At the r2SCAN level, ZrPt8Al2 (Immm) shows an unscreened Drude plasma energy of 3.98 eV, a minimum principal-axis bare plasma energy ħω_p,min of 3.56 eV, an energy of the lowest-lying plasmon of 20.33 eV, a plasmonic quality factor −ε1/ε2 at 633 nm of 0.01, a solar absorptance αs (opaque) of 40 % and a luminous transmittance of a 10 nm thick film of 18 %.
According to r2SCAN, TiVPd (P4/nmm) has an unscreened Drude plasma energy of 3.16 eV, a minimum principal-axis bare plasma energy ħω_p,min of 2.46 eV, an energy of the lowest-lying plasmon of 9.69 eV, a solar absorptance αs (opaque) of 41 %, a luminous transmittance of a 10 nm thick film of 17 % and a spectral width of the hyperbolic regime of 0.00 eV.
At the r2SCAN level, CaBi3O6 (R-3) shows an unscreened Drude plasma energy of 2.69 eV, a minimum principal-axis bare plasma energy ħω_p,min of 1.04 eV, an energy of the lowest-lying plasmon of 1.72 eV, a photon-energy span of the clear window above the plasmon of 0.13 eV, a solar absorptance αs (opaque) of 74 % and a luminous transmittance of a 10 nm thick film of 83 %.
At the r2SCAN level, MgZrIn2 (Cmmm) shows an unscreened Drude plasma energy of 4.85 eV, a minimum principal-axis bare plasma energy ħω_p,min of 3.78 eV, an energy of the lowest-lying plasmon of 13.06 eV, a solar absorptance αs (opaque) of 40 %, a luminous transmittance of a 10 nm thick film of 18 % and a spectral width of the hyperbolic regime of 0.00 eV.
At the r2SCAN level, LaIrAl2 (R-3m) shows an unscreened Drude plasma energy of 5.00 eV, a minimum principal-axis bare plasma energy ħω_p,min of 3.08 eV, an energy of the lowest-lying plasmon of 14.37 eV, a plasmonic quality factor −ε1/ε2 at 633 nm of 0.20, a solar absorptance αs (opaque) of 44 % and a luminous transmittance of a 10 nm thick film of 38 %.
According to r2SCAN, CaLaIr2Al (Imm2) has an unscreened Drude plasma energy of 3.66 eV, a minimum principal-axis bare plasma energy ħω_p,min of 2.48 eV, an energy of the lowest-lying plasmon of 12.32 eV, a solar absorptance αs (opaque) of 47 %, a luminous transmittance of a 10 nm thick film of 33 % and a spectral width of the hyperbolic regime of 0.00 eV.
At the r2SCAN level, La2Pd4InSb3 (P-4m2) shows an unscreened Drude plasma energy of 3.99 eV, a minimum principal-axis bare plasma energy ħω_p,min of 3.31 eV, an energy of the lowest-lying plasmon of 12.39 eV, a solar absorptance αs (opaque) of 47 %, a luminous transmittance of a 10 nm thick film of 33 % and a spectral width of the hyperbolic regime of 0.00 eV.
At the r2SCAN level, Mg2Pt3Al5 (Cmc21) shows an unscreened Drude plasma energy of 4.21 eV, a minimum principal-axis bare plasma energy ħω_p,min of 3.42 eV, an energy of the lowest-lying plasmon of 16.99 eV, a plasmonic quality factor −ε1/ε2 at 633 nm of 0.52, a solar absorptance αs (opaque) of 30 % and a luminous transmittance of a 10 nm thick film of 25 %.